Task: estimate the r²SCAN+rVV10 result for tetragonal YCu2Si2 in I4/mmm, No. 139.
Answer: ΔHf -0.65 eV/atom

Q: What does r2SCAN meta-GGA give for tetragonal Pd6SnSb in P4/mmm, No. 123?
A: The ΔHf is -0.43 eV/atom.

Task: estimate the DFT (PBEsol) result for monoclinic Rb3Y18Sn4Se17 in C2/m, No. 12.
Answer: ΔHf -1.64 eV/atom

Q: What does r2SCAN meta-GGA give for orthorhombic Hf8RuTe6 in Pmmn, No. 59?
A: The ΔHf is -0.75 eV/atom.

Q: What does r²SCAN+rVV10 give for tetragonal AgZn2GaS4 in I-42m, No. 121?
A: The ΔHf is -0.79 eV/atom.

Q: What does r²SCAN+rVV10 give for monoclinic LaCuSe2 in P2/m, No. 10?
A: The ΔHf is -1.45 eV/atom.

Task: estimate the r2SCAN meta-GGA result for VFeNi2 in P4/mmm.
Answer: ΔHf -0.15 eV/atom

Q: What does MACE-MPA-0 (machine-learned potential) give for tetragonal Zr2VSi2 in P4/mbm, No. 127?
A: The ΔHf is -0.77 eV/atom.

Q: What does r2SCAN meta-GGA give for monoclinic InCrO4F in C2/m, No. 12?
A: The ΔHf is -1.97 eV/atom.

Q: What does TM give for tetragonal ordered Ga0.2Al0.8As0.4Sb0.6 in I-4m2, No. 119?
A: The ΔHf is -0.13 eV/atom.

Task: estimate the r2SCAN meta-GGA result for T2-phase Nb5GeB2.
Answer: ΔHf -0.67 eV/atom

Task: estimate the r²SCAN+U result for rhombohedral La2CoGaO6 in R-3, No. 148.
Answer: ΔHf -2.80 eV/atom